Simulation summary

* trigonal InGaAsSb (No. 156), biaxially strained by +1.5% in the (11-20) plane: PBEsol lowest optical phonon at the zone centre (negative if imaginary) 26.15 cm⁻¹
* orthorhombic Sn2Nb (No. 70): linear response in PBEsol electron-phonon coupling λ 0.638
* I-42d ZnSiAs2(101) on an I-42d ZnSnP2(101) substrate, fit 2: r²SCAN+rVV10 (remark: not checked against measurements) valence offset (film less substrate) 0.16 eV, conduction offset (film less substrate) 0.20 eV
* tetragonal SnTiMg2 (No. 123): r2SCAN mean Bader basin volume (Mg) 7.9 Å³, mean Bader basin volume (Ti) 22.9 Å³, mean Bader basin volume (Sn) 41.7 Å³
* TaNb5C3 (Cm): PET-OMAD-S (machine-learned potential) formation energy -0.58 eV per atom
* monoclinic Bi3Se4Br (No. 12): r²SCAN+rVV10 (remark: without LO-TO splitting) highest zone-center phonon frequency 197 cm⁻¹
* Y3Rh4As4 (Immm): r2SCAN resistivity times mean free path along worst axis 42.9 ×10⁻¹⁶ Ω m²
* monoclinic Pu2InF8 (No. 8): r2SCAN formation energy -3.64 eV per atom
* tetragonal UPS (No. 129): r2SCAN states at Fermi level with spin-orbit coupling 0.60 per eV per atom
* tetragonal PuBiO4 (No. 141): r²SCAN+U field gradient Vzz (Bi) -0.35 ×10²¹ V/m², field gradient's asymmetry (Bi) 0.00, quadrupole coupling size (Bi) 3.58 MHz, highest NQR line (Bi) 0.597 MHz, field gradient Vzz (O) 1.49 ×10²¹ V/m², field gradient's asymmetry (O) 0.54
* monoclinic Sr2O2H2IBr (No. 8): r2SCAN mean Bader charge (Sr) 1.62 e, mean Bader charge (O) -1.37 e, mean Bader charge (H) 0.55 e, mean Bader charge (I) -0.78 e, mean Bader charge (Br) -0.83 e
* orthorhombic AlInN2 (No. 26), p-type conduction: PBEsol on HSE06 bands with spin–orbit coupling drift mobility at 300 K (a) 94 cm²/(V s), drift mobility at 300 K (b) 17 cm²/(V s), drift mobility at 300 K (c) 17 cm²/(V s)
* cubic ScCu3Ba4O9 (No. 223): r2SCAN states at the Fermi level 0.096 per eV per atom
* tetragonal Sc5PSe4 (No. 87): LDA density of states within about 0.2 eV of the Fermi level 0.518 states/eV per atom
* hexagonal SnZrScC (No. 186), (10-10)-oriented surface, film thickness 11.6 Å: r²SCAN+SOC (remark: doubtful) density of states within about 0.2 eV of the Fermi level 0.414 states/eV per atom
* triclinic CaS2O3·6H2O (No. 2): r²SCAN+rVV10 elastic constant (C44) 18.9 GPa, elastic constant (C55) 12.5 GPa, elastic constant (C66) 17.3 GPa, elastic constant (C14) 2.5 GPa, elastic constant (C15) 0.2 GPa, elastic constant (C16) 3.0 GPa